Calculated properties

| formula | space group | case | functional | result |
|---|---|---|---|---|
| Sb4Se3S3 | #11 | electrons | HSE06 + spin-orbit coupling | Seebeck coefficient S at T = 900 K and doping concentration 1e+18 cm⁻³ -605 μV/K; Seebeck coefficient S at T = 900 K and doping concentration 1e+19 cm⁻³ -407 μV/K; Seebeck coefficient S at T = 900 K and doping concentration 1e+20 cm⁻³ -214 μV/K; Seebeck coefficient S at T = 900 K and doping concentration 1e+21 cm⁻³ -65 μV/K |
| MgGaAlTe3Se | #1 | holes | r²SCAN + spin-orbit coupling | Seebeck coefficient S at T = 900 K and doping concentration 1e+18 cm⁻³ 720 μV/K; Seebeck coefficient S at T = 900 K and doping concentration 1e+19 cm⁻³ 522 μV/K; Seebeck coefficient S at T = 900 K and doping concentration 1e+20 cm⁻³ 328 μV/K; Seebeck coefficient S at T = 900 K and doping concentration 1e+21 cm⁻³ 152 μV/K |
| Sr2Al2GeO7 | #4 | at 600 K | DFT (r2SCAN) | κL ∥ a (within one 100 nm grain) 1.3 W/m-K; κL ∥ b (within one 100 nm grain) 1.9 W/m-K; c-axis κph within one 100 nm crystallite 1.8 W/m-K |
| LaCuGaGe2 | #119 | - | DFT (r2SCAN) | shortest Cu–Ge bond length 2.55 angstrom; shortest Ga–Ge bond length 2.55 angstrom; shortest La–Ge bond length 3.23 angstrom |